Calculated properties

Within r²SCAN + SOC, Rb2PdI2Br4 in I4/mmm (remark: The undoped crystal's own electrons and holes change the coefficient by 10 μV/K or more up to 10¹⁸ per cm³ at 300 K, up to 10¹⁹ at 600 K and up to 10²⁰ at 900 K, and the second set's often at heavier doping and lower temperature too. Those values, of which some even have their sign reversed, hang on the gap, and on giving electrons and holes the same relaxation time. r2SCAN usually makes a gap too narrow. HSE06 gives these bands a gap of 0.85 eV) is found to have a thermopower of the undoped material at 300 K assuming DOS-proportional scattering of -531 μV/K, a thermopower of the undoped material at 600 K assuming DOS-proportional scattering of -304 μV/K and a thermopower of the undoped material at 900 K assuming DOS-proportional scattering of -229 μV/K.
Bi2O2S in I4/mmm was studied in r²SCAN + SOC (remark: The undoped crystal's own electrons and holes change the coefficient by 10 μV/K or more up to 10¹⁹ per cm³ at 900 K, and the second set's often at heavier doping and lower temperature too. Those values hang on the gap, and on giving electrons and holes the same relaxation time. r2SCAN usually makes a gap too narrow. HSE06 gives these bands a gap of 1.27 eV), where its thermopower of the undoped material at 600 K assuming DOS-proportional scattering equals -698 μV/K and its thermopower of the undoped material at 900 K assuming DOS-proportional scattering equals -441 μV/K.
orthorhombic dicalcium silicide was studied in r²SCAN + SOC (remark: The undoped crystal's own electrons and holes change the coefficient by 10 μV/K or more up to 10¹⁸ per cm³ at 600 K and up to 10¹⁹ at 900 K, and the second set's often at heavier doping and lower temperature too. Those values, of which some even have their sign reversed, hang on the gap, and on giving electrons and holes the same relaxation time. r2SCAN usually makes a gap too narrow. HSE06 gives these bands a gap of 0.71 eV), where its thermopower of the undoped material at 300 K assuming DOS-proportional scattering equals -703 μV/K, its thermopower of the undoped material at 600 K assuming DOS-proportional scattering equals -382 μV/K and its thermopower of the undoped material at 900 K assuming DOS-proportional scattering equals -258 μV/K.
Ag2CuVTe4 in P-42m was studied in r²SCAN + SOC (remark: The undoped crystal's own electrons and holes change the coefficient by 10 μV/K or more up to 10¹⁸ per cm³ at 600 K and up to 10¹⁹ at 900 K, and the second set's often at heavier doping and lower temperature too. Those values hang on the gap, and on giving electrons and holes the same relaxation time. r2SCAN usually makes a gap too narrow), where its thermopower of the undoped material at 300 K assuming DOS-proportional scattering equals 939 μV/K, its thermopower of the undoped material at 600 K assuming DOS-proportional scattering equals 471 μV/K and its thermopower of the undoped material at 900 K assuming DOS-proportional scattering equals 320 μV/K.